compound & space group & method & result \\
\hline
tetragonal CuGa$_{2}$O$_{4}$ (copper gallium oxide) & I4$_{1}$/amd & DFT (r2SCAN) & d$_{NN}$(Cu–O) 1.97 angstrom; d$_{NN}$(Ga–O) 1.98 angstrom \\
triclinic SrCdSn$_{2}$Cl$_{8}$ (strontium cadmium tin chloride) & P$\bar{1}$ & r²SCAN+rVV10 & d$_{NN}$(Sn–Cl) 2.63 angstrom; d$_{NN}$(Cd–Cl) 2.64 angstrom; d$_{NN}$(Sr–Cl) 2.86 angstrom \\
tetragonal Ti-Nb-Pd compound Ti$_{2}$NbPd & P4/mmm & DFT (r2SCAN) & d$_{NN}$(Ti–Nb) 2.76 angstrom; d$_{NN}$(Ti–Pd) 2.76 angstrom \\
monoclinic MnGa$_{2}$Br$_{4}$Cl$_{4}$ & C2/m & r²SCAN+U+rVV10 & d$_{NN}$(Ga–Cl) 2.14 angstrom; d$_{NN}$(Ga–Br) 2.36 angstrom; d$_{NN}$(Mn–Cl) 2.58 angstrom \\